Calculated properties

TaY₃O₇ [Cmcm], holes / r2SCAN + SOC / max. power factor/τ (Seebeck magnitude ≥ 100 μV/K, T = 300 K): 7.0 ×10¹⁰ W/(m K² s)
Nb2PS10 [P21212], (021) surface, ending in P over S, S and 8 S / r2SCAN+rVV10 / scalar surface stress ½ Tr f (positive if tensile): 0.1 N/m
CaRb₆I₈ [R3̄] / r2SCAN + SOC / valence-band spin splitting: 0.00 meV / valence-band spin-splitting constant: 0.00 eV Å / spin splitting of the conduction band: 0.00 meV / spin-splitting strength α in the conduction band: 0.00 eV Å
CdBa₂SeO₆ [Fm3̄m] / r2SCAN meta-GGA / mean atomic volume: 13.7 Å3/atom
Cu₂CeBa₂S₅ [C2/m] / HSE06 hybrid DFT / computed bandgap: 1.32 eV
Rh₃FeO₆ [R3], gap: G0W0, wavelength: 365, period: 100, width: 30, height: 150 / r2SCAN+U with the gap of VASP's G0W0 from r2SCAN, with independent particles / film n at 365 nm: 2.69 / extinction coefficient k of the film at 365 nm: 2.00
LaRh6GeSb3 [P-6m2] / r2SCAN meta-GGA / unscreened Drude ħω_p: 3.23 eV / lowest of the three principal unscreened plasma energies: 3.10 eV / ħω of the lowest plasmon: 17.02 eV / α_s (opaque sample): 48 % / luminous transmittance of a 10 nm thick film: 19 % / width of the energy range where the principal components of Re ε differ in sign: 0.00 eV
Cs3LaNb2O8 [P-3m1] / r2SCAN + SOC / valence-band spin splitting: 0.00 meV / valence-band spin-splitting constant: 0.00 eV Å / spin splitting of the conduction band: 0.00 meV / spin-splitting strength α in the conduction band: 0.00 eV Å